DFT results

crystal; space group; theory; result
BeTe; P42/mnm, #136; r²SCAN+D3(BJ); max. Γ phonon freq. (computed cell) 513.9 cm⁻¹
Cs2CdZrO4; I-4, #82; DFT-r2SCAN; max. Γ phonon freq. (computed cell) 744.0 cm⁻¹
Cs2O8IBr; I-4m2, #119; SG4; max. Γ phonon freq. (computed cell) 858.0 cm⁻¹
Mg2ZnSSeTe; C2, #5; DFT-HSE06; "max. Γ phonon freq. (computed cell) 320.9 cm⁻¹; enthalpy of mixing ΔH_mix from the Imm2 end members Mg3SSeTe and Zn3SSeTe -4.178 meV per atom"
delafossite InCuO2; -; DFT-PBEsol; max. Γ phonon freq. (computed cell) 658.7 cm⁻¹
AlIn3S6; Cm, #8; DFT-r2SCAN; "max. Γ phonon freq. (computed cell) 491.7 cm⁻¹; enthalpy of mixing ΔH_mix from the I41md end members In2S3 and Al2S3 -2.450 meV per atom"
Cs2MgPbSe2S2; C2, #5; DFT-HSE06; "max. Γ phonon freq. (computed cell) 315.7 cm⁻¹; enthalpy of mixing ΔH_mix from the I-42m end members Cs2MgPbSe4 and Cs2MgPbS4 3.825 meV per atom"
Cs2PtH2; I4/mmm, #139; PET-OMat-S (machine-learned potential); max. Γ phonon freq. (computed cell) 1903 cm⁻¹